Computed values

Calculations on Ca2YN2 [No. 164] with optB86b-vdW yield a cell volume of 97.45 Å³ and a number of atoms in the cell of 5.
With EAM (force field), we obtain for PtCu4 [No. 87] a cell volume of 117.2 Å³ and a number of formula units Z of 2.
Calculations on Sc4C5 [Pbam] with r2SCAN+rVV10 yield a cell volume (Z = 2) of 229.5 Å³.
With DFT (r2SCAN), we obtain for ZrTiN2 [No. 166] a cell volume (hexagonal axes) of 129.8 Å³ and a number of formula units Z of 3.
Calculations on Na12Au2CuAgO8 [Amm2] with DFT (PBE) yield a cell volume of 878.9 Å³ and a number of formula units Z of 2.
Calculations on Ag3Cu2AuIn2 [No. 25] with DFT (PBEsol) yield a cell volume (Z = 1) of 135.6 Å³ and a volume per atom of 16.95 Å³.
With DFT (PBEsol), we obtain for Si2TeSe [No. 6] a cell volume of 89.16 Å³ and a number of formula units Z of 1.
Calculations on ZrTi3Ag2Cu2 [I4mm] with EAM (force field) (remark: doubtful: it relaxed to a cell whose proportions differ from the given one's by over 8%) yield a cell volume (16 atoms) of 269.4 Å³.